{"formula": "strontium zirconate/LaIn0.25Y0.75O3 grown on LaIn0.25Y0.75O3(001)", "xc": "a dielectric-dependent hybrid + SOC", "valence band step from the second layer to the first layer [eV]": -0.324, "computed energy gap of the first layer [eV]": 5.747, "computed energy gap of the second layer [eV]": 6.219}
{"formula": "AcOAt", "sg": "P4/nmm", "xc": "r2SCAN+rVV10", "hole effective mass in the ab plane [m_0]": 0.69, "hole effective mass along [001] [m_0]": 1.9}
{"formula": "CaPtBi", "sg": "Pnma", "xc": "r²SCAN", "electric field gradient (EFG) Vzz at calcium nuclei [×10²¹ V/m²]": 0.29, "η of the EFG at Ca": 0.76, "magnitude of the Ca quadrupole coupling constant [MHz]": 0.289, "highest ν_NQR(Ca) [MHz]": 0.058, "electric field gradient (EFG) Vzz at bismuth nuclei [×10²¹ V/m²]": 21.9, "η of the EFG at Bi": 0.03}
{"formula": "Zn2TeS", "sg": "Cm", "case": "at 600 K", "xc": "r²SCAN", "frequency ω at which the normalized cumulative κL reaches 50% [cm⁻¹]": 39, "frequency ω at which the normalized cumulative κL reaches 90% [cm⁻¹]": 69}